Computed values

| crystal | space group | functional | remark | magnetic moment [μB per formula unit] |
|---|---|---|---|---|
| monoclinic Lu2HfRe5Al intermetallic | C2/m | r2SCAN meta-GGA | - | 0.00 |
| hexagonal Ti2Nb7WTe4Se12 | P-6m2 | r2SCAN meta-GGA | - | 0.00 |
| hexagonal YFe2NiZn2 intermetallic | P6/mmm | DFT (PBE) | another spin order may be lower | 4.66 |
| tetragonal Heusler Rh2FeSn | - | DFT (PBE) | - | 3.9 |
| tetragonal zirconium titanium platinum nitride Zr2TiPtN | P4/mmm | r2SCAN meta-GGA | - | 0.77 |
| orthorhombic zinc diselenite | Pbcn | r2SCAN+rVV10 | - | 0.00 |
| tetragonal copper mercury oxide CuHgO2 | I41/a | r2SCAN meta-GGA | - | 0.00 |
| monoclinic lead sulfide Pb2S | C2/m | r2SCAN+rVV10 | - | 0.00 |